First-principles data

When monoclinic K₃Pb₂PaS₆ [C2/m] (at 300 K) is calculated with r2SCAN+rVV10, the κ_lat is 1.3 W/(m K), the lattice thermal conductivity κ_pure of isotopically pure material is 1.3 W/(m K), the κL at 100 nm grain size is 1.0 W/(m K), the lattice contribution to the thermal diffusivity is 0.91 mm²/s, the heat capacity at constant volume (Cv) is 1.43 MJ/(m³ K) and the heat-capacity-weighted anharmonic phonon linewidth as a percentage of frequency is 4.2. We ran r2SCAN+rVV10 on the (011) surface of ZnGeSb2 [Pmma] and found that its E_vac − EF is 4.22 eV. When tetragonal Fe₅PtCoNi₃ [P4mm] (-1.6% biaxial strain in the (001) plane) is calculated with PBEsol+DMFT, the maximum long-time d-shell magnetic moment in the paramagnetic phase is 2.200 μB and the maximum short-time (τ = 0) d-shell moment is 2.568 μB. We ran HISS+SOC on trigonal BaZnOTe [P3m1] and found that its calculated band-gap energy is 2.99 eV. In the lab, YAl2 (Fd-3m) shows a C11 of 171 GPa. When C15 YAl₂ is calculated with BEEF-vdW, the isotropic modulus of rigidity is 63.4 GPa, the polycrystalline Young's modulus E is 152 GPa, the ν (polycrystalline) is 0.196, the stiffness matrix element C11 is 179 GPa, the stiffness matrix element C12 is 35.2 GPa and the stiffness matrix element C13 is 35.2 GPa. When free holes in monoclinic Ag₂HgGeTe₂S₂ [C2] is calculated with HSE06 + spin-orbit coupling, the max. power factor/τ (T = 300 K) is 13 ×10¹⁰ W/(m K² s), the max. power factor/τ (T = 600 K) is 34 ×10¹⁰ W/(m K² s) and the max. power factor/τ (T = 900 K) is 50 ×10¹⁰ W/(m K² s). When a neutral Ag vacancy in AgCdInSe3 [Cm] is calculated with r2SCAN+rVV10, the total magnetic moment difference (cell with one vacancy minus perfect cell) is 0.00 μB. When a (110) slab of orthorhombic Zr₃Ni [Pnma] (no spin) is calculated with DFT (r2SCAN), the E_vac − EF is 3.95 eV. We ran DFT (r2SCAN) on tetragonal Pr₂O₂Te [I4/mmm] and found that its maximum phonon frequency is 549 cm^-1, its frequency of the highest longitudinal optical (LO) mode at the Γ point is 532 cm^-1, its ⟨ωph⟩ is 231 cm^-1, its Debye characteristic temperature from the first moment of the phonon spectrum is 444 K, its max. phononic bandgap width is 108 cm^-1 and its E_ZPE is 43.0 meV/atom. We ran hybrid DFT (HSE06) on rhombohedral ordered GeSe₀.₅Te₀.₅ [R3m] (+3% biaxial strain in the (0001) plane, other dimensions held) and found that its calculated minimum direct band gap is 1.457 eV. We ran DFT (r2SCAN) on tetragonal Li₂PbCl₄ [I4̄2d] and found that its Li–Cl nearest-neighbor distance is 2.38 Å and its Pb–Cl nearest-neighbor distance is 2.89 Å. We ran DFT (r2SCAN) on full-Heusler Ru₂CrGe and found that its Raman shift Δν̃ of the most intense peak is 243 cm^-1. We ran r2SCAN+rVV10 on monoclinic KLaI₄ [P2/m] and found that its energy above the convex hull is 85 meV/atom, its crystal binding energy relative to isolated atoms is 3.50 eV/atom, its ρ is 4.02 g cm⁻³ and its spin-orbit-corrected formation energy per atom is -1.661 eV/atom. We ran r2SCAN shifted to the HSE06 gap on monoclinic Rb₂(NH₃)₂C₂ [C2/m] and found that its long-wavelength limit of the optical refractive index n∞ is 1.66, its optical dielectric constant is 2.76, its real refractive index (589 nm) is 1.69, its birefringence Δn at long wavelengths is 0.082, its Δn(589 nm) is 0.094 and its V-number is 37. When monoclinic Sr₂Pd₂Mn₂Si₃Ge [C2] is calculated with HISS, the calculated band-gap energy is 0.00 eV. We ran r2SCAN+rVV10 on monoclinic RaGa₂Br₈ [C2/m] and found that its energy above the convex hull is 0.0 meV/atom, its crystal binding energy relative to isolated atoms is 3.14 eV/atom, its ρ is 4.41 g cm⁻³ and its spin-orbit-corrected formation energy per atom is -1.351 eV/atom. When rhombohedral Ga₄AlN₂As₃ [R3m] (+1% biaxial strain in the (0001) plane) is calculated with DFT (r2SCAN), the lowest optical phonon frequency at Γ (imaginary shown as negative) is 49.83 cm^-1. When triclinic C₂₃H₁₁F₅O₂S₂ [P1̄] (at 2 GPa) is calculated with r2SCAN+D3(BJ), the lowest optical phonon frequency at Γ (imaginary shown as negative) is 43.04 cm^-1. We ran DFT (r2SCAN) on orthorhombic Ba₄GaSn₃ [Pmm2] and found that its Ga–Sn nearest-neighbor distance is 2.89 Å, its shortest Sn–Sn distance is 2.96 Å, its Ba–Ga nearest-neighbor distance is 3.62 Å and its Ba–Sn nearest-neighbor distance is 3.62 Å. We ran DFT (r2SCAN) on SrPd4O8 [R-3m] (at 600 K) and found that its median speed of heat-carrying phonons along the lowest-κ direction is 1.8 km s⁻¹ and its median lifetime of the phonons responsible for heat conduction along the hardest heat-flow direction is 9.1 ps. When tetragonal Mg₆NiCrO₈ [P4/mmm] is calculated with DFT (r2SCAN), the mean Ni spin moment together with the spin it induces in its surroundings is 1.72 μB and the mean Cr spin moment together with the spin it induces in its surroundings is 3.78 μB. We ran r2SCAN+U on triclinic Na₃Li₃Fe₂(CO₃)₂(PO₄)₂ [P1] and found that its energy above the convex hull is 30 meV/atom and its ρ is 2.97 g cm⁻³. We ran DFT (r2SCAN) on tetragonal Y₂FeAl₄Ge₂ [I4/mmm] and found that its bulk modulus is 92 GPa. When trigonal Sn₃I₄Br₂ [P3̄m1] is calculated with r2SCAN+rVV10, the formation enthalpy is -0.61 eV/atom. When a (110) slab of tetragonal V₂NbTa₂C₅ [I4/mmm] (8.7 Å film) is calculated with optPBE-vdW, the mean density of states in a window of roughly ±0.2 eV centred on EF is 0.532 states/eV per atom. When Hg_Mg× in monoclinic MgHg₂STe₂ [Cm] (36-atom cell) is calculated with DD-RSH-CAM, the calculated widest DOS gap near the Fermi level EF is 0.857 eV and the calculated ε(lowest unoccupied) − ε(highest occupied) is 0.857 eV. When Co_Sc in monoclinic Y₅ScN₆ [C2/m] (in the growth that favours it most) is calculated with r2SCAN with HSE06 band edges (remark: further charges may be stable), the defect formation energy E^f for a mid-gap Fermi level is 2.81 eV. When rhombohedral Ga₃AlB₃N₇ [R3m] is calculated with DFT (r2SCAN), the formation enthalpy is -0.69 eV/atom. We ran optB86b-vdW on B2 CoFe and found that its formation enthalpy is -0.03 eV/atom. When orthorhombic Ge₃Te₂Se [Pmmn] is calculated with HSE06 + spin-orbit coupling, the undoped electrical conductivity over relaxation time along the a axis at 300 K is 0.00058 ×10¹⁸ per Ω m s, the undoped electrical conductivity over relaxation time along the a axis at 600 K is 0.19 ×10¹⁸ per Ω m s, the undoped electrical conductivity over relaxation time along the a axis at 900 K is 1.8 ×10¹⁸ per Ω m s, the undoped electrical conductivity over relaxation time along the b axis at 600 K is 0.099 ×10¹⁸ per Ω m s and the undoped electrical conductivity over relaxation time along the b axis at 900 K is 1.1 ×10¹⁸ per Ω m s. When a neutral Ga vacancy in Ga2S3 [Imm2] (Ga-rich) is calculated with DFT (r2SCAN), the energy of formation with atoms fixed at their unrelaxed positions is 5.12 eV. When orthorhombic BaY₅Zn₆ [Cmmm] is calculated with DFT (r2SCAN), the Y–Zn nearest-neighbor distance is 2.99 Å and the Ba–Zn nearest-neighbor distance is 3.25 Å.